Simulation summary

With r2SCAN meta-GGA, we obtain for a-Se$_{0.52}$Sb$_{0.31}$As$_{0.12}$Te$_{0.05}$ (remark: a learned potential made the glass) an ε(0) of 25.903.

With r2SCAN meta-GGA, we obtain for a-La$_{0.58}$Si$_{0.24}$Hf$_{0.18}$O$_{1.71}$ (remark: a learned potential made the glass) an ε(0) of 18.869.

Calculations on a-InSnZnO$_{x}$ (In:Sn:Zn = 43:39:18) with r2SCAN meta-GGA (remark: a learned potential made the glass) yield an ε(0) of 15.825.

With r2SCAN meta-GGA, we obtain for a-GaInSnO$_{x}$ (Ga:In:Sn = 72:15:13) (remark: a learned potential made the glass) an ε(0) of 12.744.

With r2SCAN meta-GGA, we obtain for a-Ti$_{0.74}$Al$_{0.26}$O$_{1.87}$ (remark: a learned potential made the glass) an ε(0) of 25.114.

Calculations on amorphous La49Hf28Zr23 oxide with r2SCAN meta-GGA (remark: a learned potential made the glass) yield an ε(0) of 23.767.

Calculations on amorphous hafnium aluminum silicon zirconium oxynitride (Hf$_{0.5}$Al$_{0.18}$Si$_{0.18}$Zr$_{0.14}$O$_{0.877}$N$_{0.689}$) with r2SCAN meta-GGA (remark: a learned potential made the glass) yield an ε(0) of 20.610.

With r2SCAN meta-GGA, we obtain for amorphous Sn60Ga31W9 oxide (remark: a learned potential made the glass) an ε(0) of 13.838.

Calculations on amorphous hafnium zirconium oxynitride (Hf$_{0.53}$Zr$_{0.47}$O$_{1.333}$N$_{0.444}$) with r2SCAN meta-GGA (remark: a learned potential made the glass) yield an ε(0) of 26.656.

With r2SCAN meta-GGA, we obtain for a-La$_{0.53}$Hf$_{0.47}$O$_{1.73}$ (remark: a learned potential made the glass) an ε(0) of 20.699.

Calculations on a-Si$_{0.6}$Ca$_{0.4}$O$_{1.6}$ with r2SCAN meta-GGA (remark: a learned potential made the glass) yield an ε(0) of 8.24.

With r2SCAN meta-GGA, we obtain for a-Te$_{0.61}$Si$_{0.39}$ (remark: a learned potential made the glass) an ε(0) of 11.312.

With r2SCAN meta-GGA, we obtain for amorphous silicon boron oxynitride (Si$_{0.8}$B$_{0.2}$O$_{0.438}$N$_{0.975}$) (remark: a learned potential made the glass) an ε(0) of 6.933.

With r2SCAN meta-GGA, we obtain for amorphous Al58Si34Ti8 oxide (remark: a learned potential made the glass) an ε(0) of 7.90.

Calculations on amorphous hafnium aluminum oxynitride (Hf$_{0.62}$Al$_{0.38}$O$_{0.905}$N$_{0.603}$) with r2SCAN meta-GGA (remark: a learned potential made the glass) yield an ε(0) of 19.472.

With r2SCAN meta-GGA, we obtain for amorphous zirconium hafnium oxide (Zr$_{0.55}$Hf$_{0.45}$O$_{2}$) (remark: a learned potential made the glass) an ε(0) of 20.584.

With r2SCAN meta-GGA, we obtain for a-Al$_{0.69}$Y$_{0.25}$Si$_{0.06}$O$_{1.53}$ (remark: a learned potential made the glass) an ε(0) of 10.651.

Calculations on amorphous Hf80Sc14Y6 oxide with r2SCAN meta-GGA (remark: a learned potential made the glass) yield an ε(0) of 19.568.

Calculations on a-Mg$_{0.5}$Si$_{0.5}$O$_{1.5}$ with r2SCAN meta-GGA (remark: a learned potential made the glass) yield an ε(0) of 6.893.

Calculations on a-As$_{0.39}$S$_{0.35}$Ge$_{0.26}$ with r2SCAN meta-GGA (remark: a learned potential made the glass) yield an ε(0) of 12.091.

With r2SCAN meta-GGA, we obtain for amorphous Ge41Se59 (remark: a learned potential made the glass) an ε(0) of 13.565.

Calculations on a-Se$_{0.93}$As$_{0.07}$ with r2SCAN meta-GGA (remark: a learned potential made the glass) yield an ε(0) of 8.384.

With r2SCAN meta-GGA, we obtain for amorphous Si52Al48 oxynitride with 18% N (remark: a learned potential made the glass) an ε(0) of 6.820.

With r2SCAN meta-GGA, we obtain for a-B$_{0.3}$Si$_{0.26}$Mg$_{0.24}$P$_{0.2}$O$_{1.71}$ (remark: a learned potential made the glass) an ε(0) of 4.654.

Calculations on amorphous Al66Si34 oxynitride with 42% N with r2SCAN meta-GGA (remark: a learned potential made the glass) yield an ε(0) of 8.685.

With r2SCAN+rVV10, we obtain for a-Se$_{0.82}$Sb$_{0.11}$S$_{0.07}$ (remark: a learned potential made the glass) a static permittivity ε$_{s}$ of 12.9.

Calculations on amorphous Al95Ta5 oxide with r2SCAN meta-GGA (remark: a learned potential made the glass) yield an ε(0) of 8.652.

Calculations on amorphous Hf79Zr21 oxide with r2SCAN meta-GGA (remark: a learned potential made the glass) yield an ε(0) of 19.028.

With r2SCAN meta-GGA, we obtain for amorphous La63Zr16Hf12Ti9 oxide (remark: a learned potential made the glass) an ε(0) of 25.1.

Calculations on a-Ge$_{0.39}$Te$_{0.3}$Se$_{0.24}$As$_{0.07}$ with r2SCAN meta-GGA (remark: a learned potential made the glass) yield an ε(0) of 18.761.

With r2SCAN meta-GGA, we obtain for a-Si$_{0.61}$B$_{0.21}$P$_{0.18}$O$_{1.98}$ (remark: a learned potential made the glass) an ε(0) of 3.873.